Simulation summary

Compound, Symmetry, Functional, Result
LiLaO2, P21/c, r2SCAN meta-GGA, B/G ratio 2.04; longitudinal speed of sound 5.61 km s⁻¹; vt 3.06 km s⁻¹; average speed of sound 3.41 km s⁻¹; Debye temperature (ΘD) 430 K; lower limit of lattice thermal conductivity 1.2 W/(m·K)
V₂HfO₆, No. 8, r²SCAN+U, CBM effective mass 4.40 m_0